First-principles data

r2SCAN+U predicts that orthorhombic SrCoF4 (space group Ama2) has an electrons per atom (filled shells, Co 3d) of 7.1, a band centre from the valence band top (filled shells, Co 3d) of -2.16 eV, an electrons per atom (filled shells, F 2p) of 5.8 and a band centre from the valence band top (filled shells, F 2p) of -4.06 eV.
r²SCAN gives orthorhombic TiTa5Ru6 (space group Immm) an electrons per atom (filled shells, Ti 3d) of 2.7, a band centre from the Fermi level (filled shells, Ti 3d) of -2.87 eV, an electrons per atom (filled shells, Ta 5d) of 3.8, a band centre from the Fermi level (filled shells, Ta 5d) of -3.12 eV, an electrons per atom (filled shells, Ru 4d) of 7.3 and a band centre from the Fermi level (filled shells, Ru 4d) of -3.14 eV.
r2SCAN+rVV10 gives monoclinic Pb3Ge5Br16 (space group Cm) an electrons per atom (filled shells, Pb 6s) of 2.0, a band centre from the valence band top (filled shells, Pb 6s) of -6.79 eV, an electrons per atom (filled shells, Pb 6p) of 1.4, an electrons per atom (filled shells, Ge 4s) of 1.9, a band centre from the valence band top (filled shells, Ge 4s) of -6.04 eV and an electrons per atom (filled shells, Ge 4p) of 1.7.
r2SCAN+U predicts that triclinic Co3Cr3Sb2O16 (space group P1) has an electrons per atom (filled shells, Co 3d) of 7.1, a band centre from the valence band top (filled shells, Co 3d) of -2.79 eV, an electrons per atom (filled shells, Cr 3d) of 3.9, a band centre from the valence band top (filled shells, Cr 3d) of -3.10 eV, an electrons per atom (filled shells, Sb 5s) of 0.7 and a band centre from the valence band top (filled shells, Sb 5s) of -8.61 eV.
r2SCAN+rVV10 gives monoclinic Sn5GeCl12 (space group C2/m) an electrons per atom (filled shells, Sn 5s) of 2.0, a band centre from the valence band top (filled shells, Sn 5s) of -4.51 eV, an electrons per atom (filled shells, Sn 5p) of 1.3, an electrons per atom (filled shells, Ge 4s) of 2.0, a band centre from the valence band top (filled shells, Ge 4s) of -5.80 eV and an electrons per atom (filled shells, Ge 4p) of 1.4.
r²SCAN predicts that monoclinic NiAs2O (space group P21/m) has an electrons per atom (filled shells, O 2p) of 5.1 and a band centre from the Fermi level (filled shells, O 2p) of -3.85 eV.
r2SCAN+rVV10 predicts that rhombohedral K4Ce3HfSe8 (space group R-3m) has an electrons per atom (filled shells, Se 4p) of 4.8 and a band centre from the Fermi level (filled shells, Se 4p) of -3.80 eV.
r²SCAN predicts that orthorhombic Sc12Co5Sb (space group Immm) has an electrons per atom (filled shells, Sc 3d) of 1.9, a band centre from the Fermi level (filled shells, Sc 3d) of -1.50 eV, an electrons per atom (filled shells, Co 3d) of 8.0, a band centre from the Fermi level (filled shells, Co 3d) of -1.91 eV, an electrons per atom (filled shells, Sb 5s) of 1.6 and a band centre from the Fermi level (filled shells, Sb 5s) of -10.20 eV.
r2SCAN+rVV10 predicts that C17H7BrMnNO4 (space group P-1) has an electrons per atom (filled shells, N 2p) of 3.5, a band centre from the valence band top (filled shells, N 2p) of -5.32 eV, an electrons per atom (filled shells, H 1s) of 0.7, a band centre from the valence band top (filled shells, H 1s) of -6.26 eV, an electrons per atom (filled shells, Mn 3d) of 5.9 and a band centre from the valence band top (filled shells, Mn 3d) of -1.84 eV.
r2SCAN+rVV10 gives MgNi2Bi4 (space group Cmcm) an electrons per atom (filled shells, Ni 3d) of 9.0, a band centre from the Fermi level (filled shells, Ni 3d) of -2.10 eV, an electrons per atom (filled shells, Bi 6s) of 1.9, a band centre from the Fermi level (filled shells, Bi 6s) of -11.07 eV, an electrons per atom (filled shells, Bi 6p) of 3.4 and a band centre from the Fermi level (filled shells, Bi 6p) of -3.11 eV.
r2SCAN+rVV10 gives BaCrTe3 (space group Pbcm) an electrons per atom (filled shells, Ba 5p) of 6.0, a band centre from the Fermi level (filled shells, Ba 5p) of -13.67 eV, an electrons per atom (filled shells, Cr 3d) of 4.9, a band centre from the Fermi level (filled shells, Cr 3d) of -2.37 eV, an electrons per atom (filled shells, Te 5s) of 1.8 and a band centre from the Fermi level (filled shells, Te 5s) of -11.17 eV.
r²SCAN gives orthorhombic HfTi2C (space group Cmmm) an electrons per atom (filled shells, Hf 5d) of 3.0, a band centre from the Fermi level (filled shells, Hf 5d) of -1.69 eV, an electrons per atom (filled shells, Ti 3d) of 2.8, a band centre from the Fermi level (filled shells, Ti 3d) of -1.46 eV, an electrons per atom (filled shells, C 2p) of 3.4 and a band centre from the Fermi level (filled shells, C 2p) of -3.27 eV.
r2SCAN+rVV10 predicts that triclinic C14H12IN3O6 (space group P-1) has an electrons per atom (filled shells, N 2p) of 2.6, a band centre from the valence band top (filled shells, N 2p) of -7.63 eV, an electrons per atom (filled shells, I 5p) of 4.9 and a band centre from the valence band top (filled shells, I 5p) of -2.25 eV.
r²SCAN gives cubic Mg3Ir2Ga (space group Fd-3m) an electrons per atom (filled shells, Ir 5d) of 8.5, a band centre from the Fermi level (filled shells, Ir 5d) of -2.44 eV, an electrons per atom (filled shells, Ga 4s) of 1.3, a band centre from the Fermi level (filled shells, Ga 4s) of -7.38 eV, an electrons per atom (filled shells, Ga 4p) of 2.6 and a band centre from the Fermi level (filled shells, Ga 4p) of -4.26 eV.
r2SCAN+rVV10 predicts that In2SnBi (space group P4/mmm) has an electrons per atom (filled shells, In 5s) of 1.5, a band centre from the Fermi level (filled shells, In 5s) of -4.41 eV, an electrons per atom (filled shells, In 5p) of 1.6, an electrons per atom (filled shells, Sn 5s) of 1.6, a band centre from the Fermi level (filled shells, Sn 5s) of -6.55 eV and an electrons per atom (filled shells, Sn 5p) of 2.3.
r2SCAN+rVV10 predicts that triclinic C16H28Cl6MnN4 (space group P-1) has an electrons per atom (filled shells, C 2p) of 2.8, a band centre from the valence band top (filled shells, C 2p) of -5.63 eV, an electrons per atom (filled shells, Cl 3p) of 5.7 and a band centre from the valence band top (filled shells, Cl 3p) of -2.34 eV.
r²SCAN gives monoclinic La3Ni4Sn2 (space group C2/m) an electrons per atom (filled shells, La 5d) of 2.2, a band centre from the Fermi level (filled shells, La 5d) of -2.21 eV, an electrons per atom (filled shells, La 4f) of 0.2, a band centre from the Fermi level (filled shells, La 4f) of -1.56 eV, an electrons per atom (filled shells, Ni 3d) of 8.9 and a band centre from the Fermi level (filled shells, Ni 3d) of -1.74 eV.
r²SCAN predicts that Ba3Ga4Sn4 (space group Immm) has an electrons per atom (filled shells, Ba 5p) of 6.0, a band centre from the Fermi level (filled shells, Ba 5p) of -14.19 eV, an electrons per atom (filled shells, Ga 4s) of 1.2, a band centre from the Fermi level (filled shells, Ga 4s) of -6.92 eV, an electrons per atom (filled shells, Ga 4p) of 2.5 and a band centre from the Fermi level (filled shells, Ga 4p) of -3.23 eV.
r²SCAN gives tetragonal MoRh6Zn (space group P4/mmm) an electrons per atom (filled shells, Mo 4d) of 5.0, a band centre from the Fermi level (filled shells, Mo 4d) of -3.37 eV, an electrons per atom (filled shells, Rh 4d) of 8.2, a band centre from the Fermi level (filled shells, Rh 4d) of -2.86 eV, an electrons per atom (filled shells, Zn 3d) of 10 and a band centre from the Fermi level (filled shells, Zn 3d) of -6.97 eV.
r2SCAN+rVV10 gives trigonal TlAgThCl6 (space group P-31c) an electrons per atom (filled shells, Th 5f) of 0.6, a band centre from the valence band top (filled shells, Th 5f) of -2.15 eV, an electrons per atom (filled shells, Cl 3p) of 5.4 and a band centre from the valence band top (filled shells, Cl 3p) of -2.58 eV.
r²SCAN predicts that tetragonal Y2Ga5Al (space group I4/mmm) has an electrons per atom (filled shells, Y 4d) of 2.5, a band centre from the Fermi level (filled shells, Y 4d) of -2.64 eV, an electrons per atom (filled shells, Ga 4s) of 1.1, a band centre from the Fermi level (filled shells, Ga 4s) of -6.16 eV, an electrons per atom (filled shells, Ga 4p) of 1.9 and a band centre from the Fermi level (filled shells, Ga 4p) of -3.21 eV.
r2SCAN+rVV10 gives monoclinic K2SiSe3 (space group C2/m) an electrons per atom (filled shells, K 3p) of 6.0, a band centre from the valence band top (filled shells, K 3p) of -13.21 eV, an electrons per atom (filled shells, Si 3p) of 2.3, an electrons per atom (filled shells, Se 4p) of 4.8 and a band centre from the valence band top (filled shells, Se 4p) of -1.68 eV.
r²SCAN predicts that monoclinic Ra2Y(BO3)2Cl (space group P21/m) has an electrons per atom (filled shells, Y 4d) of 1.2, a band centre from the valence band top (filled shells, Y 4d) of -3.19 eV, an electrons per atom (filled shells, B 2p) of 1.1, a band centre from the valence band top (filled shells, B 2p) of -3.99 eV, an electrons per atom (filled shells, O 2p) of 5.0 and a band centre from the valence band top (filled shells, O 2p) of -2.36 eV.
r²SCAN gives orthorhombic GdNiAl2 (space group Cmcm) an electrons per atom (filled shells, Gd 5d) of 2.2, a band centre from the Fermi level (filled shells, Gd 5d) of -2.27 eV, an electrons per atom (filled shells, Gd 4f) of 7.0, a band centre from the Fermi level (filled shells, Gd 4f) of -5.18 eV, an electrons per atom (filled shells, Ni 3d) of 8.9 and a band centre from the Fermi level (filled shells, Ni 3d) of -2.22 eV.